Q: What does SevenNet-0 (machine-learned potential) give for Ta2Ti2PN3 (No. 139)?
A: The unit cell volume is 184.9 Å³ and the number of atoms in the cell is 16.